## NiCo2O4 (Imma)
r2SCAN+U results
nearest-neighbour Co–O distance: 1.90 Å
nearest-neighbour Ni–O distance: 1.94 Å